DFT results

1. Fe2AlSi (P4/mmm): SCAN volume of the unit cell 42.46 Å³, number of formula units Z 1
2. Ta2Au (Fmmm): r2SCAN unit cell volume (12 atoms) 210.7 Å³
3. In₈Ra₈O₁₉ (Cm): HSE06 volume of the unit cell 1260 Å³, number of atoms in the cell 70
4. DyCa₂O₃ (P3̄m1): HSE06 unit cell volume 85.41 Å³, number of formula units Z 1
5. PbGeO₄ (P2₁/c): WC unit cell volume 132.5 Å³, number of atoms in the cell 12
6. phenakite-type MoLi₂O₄: r2SCAN conventional cell volume (hexagonal axes, Z = 18) 1691 Å³
7. SnCuSc₃Se₇ (P6₃): PBEsol cell volume (24 atoms) 512.4 Å³, volume per atom 21.35 Å³
8. InCd₂NaS₄ (R3̄m): r²SCAN+rVV10 cell volume V (hexagonal axes) 546.0 Å³, number of atoms in the cell 24, volume per atom 22.75 Å³